First-principles data

Crystal, Symmetry, Method, Remark, Net moment per formula unit [μB]
RbBiTeS, R3m, vdW-DF3-opt2, -, 0.00
CNa2O3, #9, PBE0, -, 0.00
Cu5NaS8V2, #119, r2SCAN, -, 0.00
Mg8Mn3O11, R-3m, r2SCAN, -, 0.00
CaO4VZn, #74, HSE06, another spin order may be lower, 1.00
HgLi2SiTe4, #121, r2SCAN+rVV10, -, 0.00
BaSrRu2Rh2As4, P-4m2, r2SCAN, -, 0.00
Pd5Sr, #191, r2SCAN, -, 0.00